Calculated properties

Formula	Space group	Method	Result
monoclinic C3 Si5	No. 6	PBEsol	unit cell volume (8 atoms) 99.71 Å³
RuPd4CoSi3	Amm2	N12	unit cell volume (18 atoms) 240.4 Å³
monoclinic Mn1 Na2 O3	No. 12	r2SCAN+U	unit cell volume 247.4 Å³; number of formula units Z 4; volume per atom 10.31 Å³
Zr2TiSe6	C2/m	rev-vdW-DF2	unit cell volume 441.1 Å³; number of formula units Z 2
MgLi2SnS4	I-42m	PBEsol	unit cell volume 347.6 Å³; number of formula units Z 2; volume per atom 21.72 Å³
rock-salt caesium chloride	-	SevenNet-0 (machine-learned potential)	unit cell volume 342.2 Å³; number of formula units Z 4; volume per atom 42.77 Å³
monoclinic La2 Lu1 O6 Y1	No. 8	MACE-MPA-0 (machine-learned potential)	unit cell volume (Z = 2) 297.6 Å³
Sc2FeSnC	P4/mmm	r2SCAN	unit cell volume 82.60 Å³; number of atoms in the cell 5; volume per atom 16.52 Å³
monoclinic Ca1 Mn3 O6	No. 15	r2SCAN+U	unit cell volume 438.4 Å³; number of atoms in the cell 40; volume per atom 10.96 Å³
orthorhombic Ag2 Ga1 Mn1 Se4	No. 40	SevenNet-0 (machine-learned potential)	unit cell volume (Z = 4) 830.3 Å³
trigonal Hg1 O2 Zn1	No. 156	MACE-MPA-0 (machine-learned potential)	unit cell volume 181.5 Å³; number of formula units Z 3; volume per atom 15.13 Å³
WMoSSe3	P3m1	PET-OMat-S+D3(BJ) (machine-learned potential)	unit cell volume 231.4 Å³; number of formula units Z 2
HfSSe	P21/m	rev-vdW-DF2	unit cell volume 282.3 Å³; number of formula units Z 4
tetragonal Mo4 Ta1 W4	No. 139	SevenNet-0 (machine-learned potential)	unit cell volume (Z = 2) 293.7 Å³
orthorhombic Au1 La2 Si1	No. 38	PBEsol+D3(BJ)	unit cell volume (8 atoms) 197.9 Å³
chalcopyrite zinc germanium diarsenide	No. 122	PBEsol	unit cell volume (16 atoms) 358.9 Å³